* a-SiO2/largely crystalline HfO2 stack with a dipole layer of 75% Nb/25% Al oxide: r²SCAN with HSE06's opening (remark: a learned potential made the glass) theoretical slab energy gap (Ec − Ev) 4.222 eV
* a-SiO2/largely crystalline HfO2 stack with a dipole layer of 75% Ti/25% Mo oxide: r²SCAN with HSE06's opening (remark: a learned potential made the glass) theoretical slab energy gap (Ec − Ev) 3.521 eV
* MoO_x-layered amorphous SiO2/largely crystalline HfO2 stack: r²SCAN with HSE06's opening (remark: a learned potential made the glass) theoretical slab energy gap (Ec − Ev) 2.986 eV